formula	symmetry	system	functional	remark	result
hexagonal KSnBi	P63mc	-	PET-MAD-S 1.6 (machine-learned potential)	-	softest optical mode frequency at q = 0 (negative if unstable) 29.14 cm^-1
tetragonal ordered CdGe0.5Si0.5As2	I-4	substitutional antimony on the germanium site, at the chemical potential limit most favorable to the defect	r²SCAN+rVV10 with HSE06 band edges	-	formation energy at the VBM for charge state +1 0.21 eV; formation energy at the VBM for charge state 0 1.22 eV; formation energy at the VBM for charge state -1 2.44 eV
cubic Ca6Pb2N	Fm-3m	-	r2SCAN meta-GGA	-	optical absorption per unit volume of a small spherical particle in water between 400 and 700 nm 14 μm²/μm³; optical absorption per unit volume of a small spherical particle in water between 700 and 1350 nm 2.6 μm²/μm³
orthorhombic Sc4Bi3Se	Cmmm	(201) facet	r2SCAN meta-GGA	-	surface energy 0.43 J/m²
orthorhombic SrLaSi3	Cmcm	-	r2SCAN meta-GGA	-	theoretical density 4.33 g/cm3
Hf2Ru3Ga2	C2/m	-	r2SCAN meta-GGA	-	interband part of Im ε(ω) at a photon energy of 0.5 eV 34; interband part of Im ε(ω) at a photon energy of 0.75 eV 23; interband part of Im ε(ω) at a photon energy of 1 eV 21; interband part of Im ε(ω) at a photon energy of 1.25 eV 17; interband part of Im ε(ω) at a photon energy of 1.5 eV 19; interband part of Im ε(ω) at a photon energy of 2 eV 20
Hg2PdF8	C2/m	-	r2SCAN meta-GGA	-	mean Hg Bader volume 16.9 Å^3; mean Pd Bader volume 10.4 Å^3; mean F Bader volume 13.5 Å^3
triclinic Bi4MgO8	P-1	-	r²SCAN+SOC	The undoped crystal's own electrons and holes change the coefficient by 10 μV/K or more up to 10¹⁹ per cm³ at 900 K, and the second set's often at heavier doping and lower temperature too. Those values hang on the gap, and on giving electrons and holes the same relaxation time. r2SCAN usually makes a gap too narrow. HSE06 gives these bands a gap of 1.68 eV	intrinsic thermopower along the most conductive direction at 600 K -764 uV/K; intrinsic thermopower along the most conductive direction at 900 K -554 uV/K; thermopower S at 600 K (undoped, direction of second-highest electrical conductivity) -434 uV/K; thermopower S at 900 K (undoped, direction of second-highest electrical conductivity) -300 uV/K; S (undoped, third-best conducting axis, 600 K) 592 uV/K; S (undoped, third-best conducting axis, 900 K) 441 uV/K
tetragonal TiZnGa2	P4/mmm	-	r2SCAN meta-GGA	-	interband part of Im ε(ω) at a photon energy of 3 eV 15; interband part of Im ε(ω) at a photon energy of 5 eV 16
cubic TbH2	Fm-3m	-	r2SCAN meta-GGA	-	minimum terbium–hydrogen bond distance d_min 2.26 Å
CoFeAlS4	P4122	-	r2SCAN meta-GGA	-	K/μ 1.95; longitudinal wave velocity 6.61 km s⁻¹; shear-wave speed cs 3.64 km s⁻¹; average sound velocity 4.06 km s⁻¹; Debye temperature θD 474 K; minimum lattice thermal conductivity κ_min 1.2 W/mK
chalcopyrite MgGeAs2(110) on top of tetragonal AgGaSe2(110), fit 3	-	-	r²SCAN+rVV10 with HSE06 band edges	this method missed its lab check	hole barrier from MgGeAs2 into AgGaSe2 0.38 eV; electron barrier from AgGaSe2 into MgGeAs2 0.50 eV
beta-berlinite (AlPO4)	-	(10-12) facet, terminated by O over O	r2SCAN meta-GGA	-	occupied surface-state energy relative to the VBM 2.07 eV; empty surface state depth below EC 0.70 eV; isotropic surface stress f (tensile positive) 1.2 N/m
monoclinic ZrPt2Se6	C2/m	-	HSE06+D3	-	me* 0.56 m0
Ag5(PO4)F2	Amm2	-	r²SCAN+SOC	The undoped crystal's own electrons and holes change the coefficient by 10 μV/K or more up to 10¹⁸ per cm³ at 300 K, up to 10¹⁹ at 600 K and up to 10²⁰ at 900 K, and the second set's often at heavier doping and lower temperature too. Those values, of which some even have their sign reversed, hang on the gap, and on giving electrons and holes the same relaxation time. r2SCAN usually makes a gap too narrow. HSE06 gives these bands a gap of 1.47 eV	undoped electrical conductivity over relaxation time along the c axis at 300 K 0.0029 ×10¹⁸ per Ω m s; undoped electrical conductivity over relaxation time along the c axis at 600 K 0.23 ×10¹⁸ per Ω m s; undoped electrical conductivity over relaxation time along the c axis at 900 K 1.2 ×10¹⁸ per Ω m s
hafnon (HfSiO4)	-	complex of substitutional titanium on the hafnium site and substitutional yttrium on the hafnium site	HSE06 hybrid DFT	-	Eb (EF at the VBM, energy released on pairing) 0.52 eV; Eb (EF at midgap, energy released on pairing) 0.02 eV; Eb (EF at the CBM, energy released on pairing) -0.65 eV; Eb (neutral defects, energy released on pairing) 0.20 eV